With DFT-r2SCAN, we obtain for Sc2Pt9Bi (P4/mmm) an Im ε_inter at ħω = 0.5 eV of 28, an Im ε_inter at ħω = 0.75 eV of 41, an Im ε_inter at ħω = 1 eV of 45, an Im ε_inter at ħω = 1.25 eV of 38, an Im ε_inter at ħω = 1.5 eV of 32 and an Im ε_inter at ħω = 2 eV of 33.
Calculations on Sr2CaPd (Cmcm) with DFT-r2SCAN yield an Im ε_inter at ħω = 0.5 eV of 82, an Im ε_inter at ħω = 0.75 eV of 49, an Im ε_inter at ħω = 1 eV of 29, an Im ε_inter at ħω = 1.25 eV of 17, an Im ε_inter at ħω = 1.5 eV of 13 and an Im ε_inter at ħω = 2 eV of 6.3.
Calculations on CaPd7 (Fm-3m) with DFT-r2SCAN yield an Im ε_inter at ħω = 3 eV of 9.6 and an Im ε_inter at ħω = 5 eV of 4.9.
With DFT-r2SCAN, we obtain for NbMoIr2 (P4/mmm) an Im ε_inter at ħω = 0.5 eV of 32, an Im ε_inter at ħω = 0.75 eV of 23, an Im ε_inter at ħω = 1 eV of 20, an Im ε_inter at ħω = 1.25 eV of 24, an Im ε_inter at ħω = 1.5 eV of 22 and an Im ε_inter at ħω = 2 eV of 28.
With DFT-r2SCAN, we obtain for AgZn (I41/amd) an Im ε_inter at ħω = 3 eV of 9.6 and an Im ε_inter at ħω = 5 eV of 2.8.
With DFT-r2SCAN, we obtain for SrLa2MgRu (P4/mmm) an Im ε_inter at ħω = 3 eV of 9.0 and an Im ε_inter at ħω = 5 eV of 4.7.
With DFT-r2SCAN, we obtain for TbCd (Pm-3m) an Im ε_inter at ħω = 0.5 eV of 11, an Im ε_inter at ħω = 0.75 eV of 12, an Im ε_inter at ħω = 1 eV of 18, an Im ε_inter at ħω = 1.25 eV of 23, an Im ε_inter at ħω = 1.5 eV of 19 and an Im ε_inter at ħω = 2 eV of 16.
With DFT-r2SCAN, we obtain for LaNiPt (P-6m2) an Im ε_inter at ħω = 0.5 eV of 42, an Im ε_inter at ħω = 0.75 eV of 27, an Im ε_inter at ħω = 1 eV of 27, an Im ε_inter at ħω = 1.25 eV of 28, an Im ε_inter at ħω = 1.5 eV of 29 and an Im ε_inter at ħω = 2 eV of 22.
With DFT-r2SCAN, we obtain for Ca4Pd (I41/amd) an Im ε_inter at ħω = 0.5 eV of 71, an Im ε_inter at ħω = 0.75 eV of 56, an Im ε_inter at ħω = 1 eV of 28, an Im ε_inter at ħω = 1.25 eV of 16, an Im ε_inter at ħω = 1.5 eV of 9.7 and an Im ε_inter at ħω = 2 eV of 4.3.
With r2SCAN+rVV10, we obtain for AuTa2S6 (C2/m) an Im ε_inter at ħω = 0.5 eV of 12, an Im ε_inter at ħω = 0.75 eV of 14, an Im ε_inter at ħω = 1 eV of 8.5, an Im ε_inter at ħω = 1.25 eV of 5.3, an Im ε_inter at ħω = 1.5 eV of 6.4 and an Im ε_inter at ħω = 2 eV of 3.9.
Calculations on SrMgPt2Al2 (P-3m1) with DFT-r2SCAN yield an Im ε_inter at ħω = 0.5 eV of 26, an Im ε_inter at ħω = 0.75 eV of 34, an Im ε_inter at ħω = 1 eV of 18, an Im ε_inter at ħω = 1.25 eV of 9.6, an Im ε_inter at ħω = 1.5 eV of 9.4 and an Im ε_inter at ħω = 2 eV of 14.
With DFT-r2SCAN, we obtain for Ba2Ni3Ga5 (Ibam) an Im ε_inter at ħω = 3 eV of 11 and an Im ε_inter at ħω = 5 eV of 6.8.
With DFT-r2SCAN, we obtain for Y2Ni2Cu (Immm) an Im ε_inter at ħω = 0.5 eV of 63, an Im ε_inter at ħω = 0.75 eV of 52, an Im ε_inter at ħω = 1 eV of 33, an Im ε_inter at ħω = 1.25 eV of 28, an Im ε_inter at ħω = 1.5 eV of 22 and an Im ε_inter at ħω = 2 eV of 21.
Calculations on Y4PSe3 (Cmmm) with DFT-r2SCAN yield an Im ε_inter at ħω = 3 eV of 2.8 and an Im ε_inter at ħω = 5 eV of 7.8.
With DFT-r2SCAN, we obtain for Rb2Na(O2)4 (C2/m) an Im ε_inter at ħω = 3 eV of 0.00 and an Im ε_inter at ħω = 5 eV of 0.03.
Calculations on BaRh2Si2 (Fddd) with DFT-r2SCAN yield an Im ε_inter at ħω = 0.5 eV of 50, an Im ε_inter at ħω = 0.75 eV of 31, an Im ε_inter at ħω = 1 eV of 19, an Im ε_inter at ħω = 1.25 eV of 18, an Im ε_inter at ħω = 1.5 eV of 12 and an Im ε_inter at ħω = 2 eV of 9.4.
With DFT-r2SCAN, we obtain for Sr2Ir4InSb3 (P-4m2) an Im ε_inter at ħω = 3 eV of 8.1 and an Im ε_inter at ħω = 5 eV of 6.1.
With DFT-r2SCAN, we obtain for La2Cu3Zn2 (Cmcm) an Im ε_inter at ħω = 0.5 eV of 92, an Im ε_inter at ħω = 0.75 eV of 68, an Im ε_inter at ħω = 1 eV of 46, an Im ε_inter at ħω = 1.25 eV of 38, an Im ε_inter at ħω = 1.5 eV of 25 and an Im ε_inter at ħω = 2 eV of 16.
With DFT-r2SCAN, we obtain for Pd2AsO6 (P42/mnm) an Im ε_inter at ħω = 0.5 eV of 6.0, an Im ε_inter at ħω = 0.75 eV of 15, an Im ε_inter at ħω = 1 eV of 19, an Im ε_inter at ħω = 1.25 eV of 14, an Im ε_inter at ħω = 1.5 eV of 11 and an Im ε_inter at ħω = 2 eV of 3.9.
Calculations on LaYPt4Ge4 (P4mm) with DFT-r2SCAN yield an Im ε_inter at ħω = 3 eV of 9.1 and an Im ε_inter at ħω = 5 eV of 8.1.
With DFT-r2SCAN, we obtain for HfTaB3 (Cmcm) an Im ε_inter at ħω = 0.5 eV of 52, an Im ε_inter at ħω = 0.75 eV of 39, an Im ε_inter at ħω = 1 eV of 33, an Im ε_inter at ħω = 1.25 eV of 28, an Im ε_inter at ħω = 1.5 eV of 25 and an Im ε_inter at ħω = 2 eV of 21.
With DFT-r2SCAN, we obtain for LaMgSi (C2/m) an Im ε_inter at ħω = 0.5 eV of 39, an Im ε_inter at ħω = 0.75 eV of 30, an Im ε_inter at ħω = 1 eV of 25, an Im ε_inter at ħω = 1.25 eV of 24, an Im ε_inter at ħω = 1.5 eV of 21 and an Im ε_inter at ħω = 2 eV of 20.
With DFT-r2SCAN, we obtain for Mg4In5Sn (P4/mmm) an Im ε_inter at ħω = 0.5 eV of 124, an Im ε_inter at ħω = 0.75 eV of 66, an Im ε_inter at ħω = 1 eV of 73, an Im ε_inter at ħω = 1.25 eV of 54, an Im ε_inter at ħω = 1.5 eV of 39 and an Im ε_inter at ħω = 2 eV of 14.
With DFT-r2SCAN, we obtain for Ti4AlC3 (P63/mmc) an Im ε_inter at ħω = 0.5 eV of 41, an Im ε_inter at ħω = 0.75 eV of 27, an Im ε_inter at ħω = 1 eV of 21, an Im ε_inter at ħω = 1.25 eV of 25, an Im ε_inter at ħω = 1.5 eV of 21 and an Im ε_inter at ħω = 2 eV of 23.
With DFT-r2SCAN, we obtain for FeRh6Ir (Fm-3m) an Im ε_inter at ħω = 3 eV of 14 and an Im ε_inter at ħω = 5 eV of 4.5.
Calculations on Zr3NbRu4 (Pmmm) with DFT-r2SCAN yield an Im ε_inter at ħω = 0.5 eV of 73, an Im ε_inter at ħω = 0.75 eV of 44, an Im ε_inter at ħω = 1 eV of 30, an Im ε_inter at ħω = 1.25 eV of 27, an Im ε_inter at ħω = 1.5 eV of 24 and an Im ε_inter at ħω = 2 eV of 25.
Calculations on La2Zn4Ga3Si (P-4m2) with DFT-r2SCAN yield an Im ε_inter at ħω = 0.5 eV of 94, an Im ε_inter at ħω = 0.75 eV of 57, an Im ε_inter at ħω = 1 eV of 32, an Im ε_inter at ħω = 1.25 eV of 27, an Im ε_inter at ħω = 1.5 eV of 25 and an Im ε_inter at ħω = 2 eV of 28.
With DFT-r2SCAN, we obtain for NiPSe (P213) an Im ε_inter at ħω = 3 eV of 24 and an Im ε_inter at ħω = 5 eV of 7.3.
Calculations on V2Co2Pd (P4/mbm) with DFT-r2SCAN yield an Im ε_inter at ħω = 0.5 eV of 63, an Im ε_inter at ħω = 0.75 eV of 66, an Im ε_inter at ħω = 1 eV of 49, an Im ε_inter at ħω = 1.25 eV of 38, an Im ε_inter at ħω = 1.5 eV of 37 and an Im ε_inter at ħω = 2 eV of 38.
Calculations on BaAg6In6 (Immm) with DFT-r2SCAN yield an Im ε_inter at ħω = 3 eV of 8.9 and an Im ε_inter at ħω = 5 eV of 3.2.
Calculations on Zr4BiSbP2 (P-6m2) with DFT-r2SCAN yield an Im ε_inter at ħω = 0.5 eV of 56, an Im ε_inter at ħω = 0.75 eV of 43, an Im ε_inter at ħω = 1 eV of 33, an Im ε_inter at ħω = 1.25 eV of 27, an Im ε_inter at ħω = 1.5 eV of 21 and an Im ε_inter at ħω = 2 eV of 17.
Calculations on Ti4RuRh3 (P4/mmm) with DFT-r2SCAN yield an Im ε_inter at ħω = 0.5 eV of 53, an Im ε_inter at ħω = 0.75 eV of 29, an Im ε_inter at ħω = 1 eV of 20, an Im ε_inter at ħω = 1.25 eV of 19, an Im ε_inter at ħω = 1.5 eV of 18 and an Im ε_inter at ħω = 2 eV of 17.